{"compound": "Pr3Sn", "space_group": "#221", "method": "DFT (r2SCAN)", "absorption cross section per unit volume of a small sphere in water from 400 to 700 nm [μm²/μm³]": 21, "absorption cross section per unit volume of a small sphere in water from 700 to 1350 nm [μm²/μm³]": 3.8}
{"compound": "Li3AtCl2", "space_group": "#44", "method": "r²SCAN shifted to the HSE06 gap with spin–orbit coupling", "index of refraction for a-polarized light (589 nm)": 1.81, "refractive index along the b axis at 589 nm": 1.80, "index of refraction along c at a wavelength of 589 nm": 1.82}
{"compound": "CdO", "space_group": "Fm-3m", "system": "-2.4% uniaxial strain along [001], other dimensions held", "method": "hybrid DFT (HSE06)", "calculated energy gap [eV]": 0.89, "experiment": "unstrained CdO (Fm-3m): optical gap = 2.1 eV (mostly optical values, may exceed electronic gap)"}
{"compound": "CoZn2", "space_group": "#139", "method": "DFT (r2SCAN)", "volume [Å³ per atom]": 15.1}
{"compound": "V3O4F2", "space_group": "#7", "method": "r²SCAN+U", "dE_g/dP [meV/GPa]": -11.2, "calculated volume deformation potential of the band gap a_V [eV]": 2.00, "calculated a_V (lowest direct gap) [eV]": 2.67, "relative change in magnetic moment per unit volumetric strain, (dM/M)/(dV/V)": 0.19, "bulk modulus [GPa]": 178}
{"compound": "Sr3GeS4", "space_group": "Pmn21", "method": "r²SCAN+rVV10", "E above hull [meV atom⁻¹]": 56, "cohesive energy of the solid [eV per atom]": 4.69, "density [g cm⁻³]": 3.65}
{"compound": "Cu2ZrGe", "space_group": "Cmcm", "method": "DFT (r2SCAN)", "occupation n_4p per Ge atom": 3.5, "Ge 4p-band center vs. E_F (occupied states) [eV]": -3.74}
{"compound": "Mg8Mn3O11", "space_group": "R-3m", "method": "r²SCAN+U and HSE06", "static k value": 12.5}